Calculated properties

[vdW-DF2] Ir3Pd5 in C2/c: conventional cell volume = 529.0 Å³, number of atoms in the cell = 32
[r2SCAN] K3Ag2AuAs2 in C2/m: conventional cell volume = 440.7 Å³, number of formula units Z = 2
[r2SCAN] Cu17In2 in R-3m: conventional cell volume (hexagonal axes, Z = 3) = 737.6 Å³
[PBEsol] TaRuAgO6 in P312: conventional cell volume = 107.7 Å³, number of atoms in the cell = 9, volume per atom = 11.97 Å³
[PBE+U] Sr4CrO6 in C2/c: conventional cell volume = 658.2 Å³, number of atoms in the cell = 44
[r2SCANh] Mg8Cd7SnO16 in P-1: conventional cell volume (Z = 1) = 361.0 Å³
[r2SCAN] ZrOSe in P4/nmm: conventional cell volume = 90.12 Å³, number of atoms in the cell = 6
[EAM (force field)] TaCoCu2 in Pmmn: conventional cell volume = 100.7 Å³, number of atoms in the cell = 8
[r2SCAN] Ca3Ir2Ge2 in Pbcm: conventional cell volume = 603.1 Å³, number of atoms in the cell = 28
[r2SCAN] Pd5In2Cu in I4/mmm: conventional cell volume (Z = 2) = 250.3 Å³
[HSE06+D3] Sc2Co in I4/mcm: conventional cell volume = 221.9 Å³, number of formula units Z = 4
[HSE06] LiSb3O8 in Immm: conventional cell volume (Z = 2) = 266.6 Å³